YGaTe2 (P2_1/m) by r2SCAN+rVV10 with the gap of HSE06, with independent particles -> largest principal refractive index at 1550 nm 4.37